[DFT-r2SCAN] Al3As5Ga3Sb in Cm: cell volume = 572.0 Å³, number of atoms in the cell = 24
[DFT-PBEsol] Ca2F6Pb in P-3m1: cell volume = 131.0 Å³, number of atoms in the cell = 9
[DFT-r2SCAN] CuGaN4Si2 in Pc: cell volume = 161.8 Å³, number of formula units Z = 2
[DFT-r2SCAN] Ba3CaF8 in I4/mmm: cell volume = 433.9 Å³, number of formula units Z = 2
[DFT-PBEsol] AgAsCuO4 in I-4: cell volume = 185.1 Å³, number of atoms in the cell = 14
[DFT-r2SCAN] C2KN2Rh in Amm2: cell volume = 200.4 Å³, number of formula units Z = 2
[DFT-r2SCAN] VMoCoPt in Pmmm: cell volume (4 atoms) = 54.04 Å³, volume per atom = 13.51 Å³
[vdW-DF-C09] AlGa2Sb4Sc in C2/m: cell volume = 391.7 Å³, number of atoms in the cell = 16, volume per atom = 24.48 Å³